Crystal, Symmetry, Theory, Result
NbIrZn, #189, DFT-r2SCAN, average net Bader charge per Nb atom 1.24 e; average net Bader charge per Ir atom -1.36 e; average net Bader charge per Zn atom 0.12 e
CsVO2(SO4), #57, DFT-r2SCAN, average net Bader charge per Cs atom 0.93 e; average net Bader charge per V atom 2.30 e; average net Bader charge per S atom 4.05 e; average net Bader charge per O atom -1.21 e
TiV2C2, #71, DFT-r2SCAN, average net Bader charge per Ti atom 1.51 e; average net Bader charge per V atom 1.18 e; average net Bader charge per C atom -1.94 e
Cs2SrPu3O12, P-1, r2SCAN+U, average net Bader charge per Cs atom 0.91 e; average net Bader charge per Sr atom 1.68 e; average net Bader charge per Pu atom 2.76 e; average net Bader charge per O atom -0.98 e
Ti3BO, Cmcm, DFT-r2SCAN, average net Bader charge per Ti atom 1.18 e; average net Bader charge per B atom -2.06 e; average net Bader charge per O atom -1.47 e
TiTaNb2, #123, DFT-r2SCAN, average net Bader charge per Ti atom 0.89 e; average net Bader charge per Ta atom -0.38 e; average net Bader charge per Nb atom -0.25 e
Ba4Zn3In, #25, DFT-r2SCAN, average net Bader charge per Ba atom 1.02 e; average net Bader charge per Zn atom -0.97 e; average net Bader charge per In atom -1.18 e
IrAsSe, #61, DFT-r2SCAN, average net Bader charge per Ir atom -0.05 e; average net Bader charge per As atom 0.30 e; average net Bader charge per Se atom -0.25 e
MgMnO4, #20, r2SCAN+U, average net Bader charge per Mg atom 1.78 e; average net Bader charge per Mn atom 2.06 e; average net Bader charge per O atom -0.96 e
ZnIn2CrCl6, #8, r2SCAN+U+rVV10, average net Bader charge per Zn atom 1.18 e; average net Bader charge per In atom 0.81 e; average net Bader charge per Cr atom 1.39 e; average net Bader charge per Cl atom -0.70 e
Sc2ZrNbO, #123, DFT-r2SCAN, average net Bader charge per Sc atom 1.32 e; average net Bader charge per Zr atom 0.72 e; average net Bader charge per Nb atom -1.82 e; average net Bader charge per O atom -1.54 e
Ca2Os3B5, #5, DFT-r2SCAN, average net Bader charge per Ca atom 1.42 e; average net Bader charge per Os atom -0.50 e; average net Bader charge per B atom -0.27 e
SrAg2VS4, I222, DFT-r2SCAN, average net Bader charge per Ag atom 0.42 e; average net Bader charge per Sr atom 1.59 e; average net Bader charge per V atom 1.56 e; average net Bader charge per S atom -1.00 e
La6Pt13Zn4, Im-3m, DFT-r2SCAN, average net Bader charge per La atom 1.62 e; average net Bader charge per Pt atom -0.87 e; average net Bader charge per Zn atom 0.41 e
Sr3IrIn3, #12, DFT-r2SCAN, average net Bader charge per Sr atom 1.32 e; average net Bader charge per Ir atom -1.66 e; average net Bader charge per In atom -0.76 e
Fe2As3Te, #6, DFT-r2SCAN, average net Bader charge per Fe atom 0.34 e; average net Bader charge per As atom -0.22 e; average net Bader charge per Te atom -0.03 e
LaY2Cu3, #123, DFT-r2SCAN, average net Bader charge per La atom 1.14 e; average net Bader charge per Y atom 1.52 e; average net Bader charge per Cu atom -1.39 e
Cs4BaV6O18, R3c, DFT-r2SCAN, average net Bader charge per Cs atom 0.90 e; average net Bader charge per Ba atom 1.69 e; average net Bader charge per V atom 2.24 e; average net Bader charge per O atom -1.04 e
Ca2Pd4GeAs3, P-4m2, DFT-r2SCAN, average net Bader charge per Ca atom 1.45 e; average net Bader charge per Pd atom -0.48 e; average net Bader charge per Ge atom 0.14 e; average net Bader charge per As atom -0.38 e
MgMn2(PO4)2, C2/c, r2SCAN+U, average net Bader charge per Mg atom 1.79 e; average net Bader charge per Mn atom 1.58 e; average net Bader charge per P atom 3.87 e; average net Bader charge per O atom -1.59 e
Sc2MgZn16, R3m, DFT-r2SCAN, average net Bader charge per Sc atom 1.52 e; average net Bader charge per Mg atom 1.54 e; average net Bader charge per Zn atom -0.29 e
La6CP2, #14, r2SCAN+rVV10, average net Bader charge per La atom 0.94 e; average net Bader charge per C atom -1.93 e; average net Bader charge per P atom -1.85 e
NaLiUBr6, #163, r2SCAN+U, average net Bader charge per Na atom 0.89 e; average net Bader charge per Li atom 0.92 e; average net Bader charge per U atom 2.27 e; average net Bader charge per Br atom -0.68 e
C6H10Cu2N20, #14, r2SCAN+rVV10, average net Bader charge per Cu atom 1.13 e; average net Bader charge per C atom 0.48 e; average net Bader charge per N atom -0.31 e; average net Bader charge per H atom 0.10 e
NiPd2Cu3, #123, DFT-r2SCAN, average net Bader charge per Ni atom 0.07 e; average net Bader charge per Pd atom -0.28 e; average net Bader charge per Cu atom 0.17 e
C9H10EuNO12, #2, r2SCAN+rVV10, average net Bader charge per N atom -1.34 e; average net Bader charge per H atom 0.59 e; average net Bader charge per Eu atom 2.23 e; average net Bader charge per C atom 0.92 e; average net Bader charge per O atom -1.26 e
RbCuPuS3, Cmcm, r2SCAN+rVV10, average net Bader charge per Rb atom 0.83 e; average net Bader charge per Cu atom 0.47 e; average net Bader charge per Pu atom 1.90 e; average net Bader charge per S atom -1.07 e
Tl2CaFeCl6, P21/c, r2SCAN+U+rVV10, average net Bader charge per Tl atom 0.77 e; average net Bader charge per Ca atom 1.59 e; average net Bader charge per Fe atom 1.39 e; average net Bader charge per Cl atom -0.75 e
NbWZn4, #216, DFT-r2SCAN, average net Bader charge per Nb atom 0.94 e; average net Bader charge per W atom -0.12 e; average net Bader charge per Zn atom -0.20 e
NaBiSn2Br8, #10, r2SCAN+rVV10, average net Bader charge per Na atom 0.88 e; average net Bader charge per Bi atom 1.53 e; average net Bader charge per Sn atom 1.22 e; average net Bader charge per Br atom -0.61 e
FeNi, Pmma, DFT-r2SCAN, average net Bader charge per Fe atom 0.36 e; average net Bader charge per Ni atom -0.36 e
BiRuO4, #14, DFT-r2SCAN, average net Bader charge per Bi atom 2.08 e; average net Bader charge per Ru atom 2.12 e; average net Bader charge per O atom -1.05 e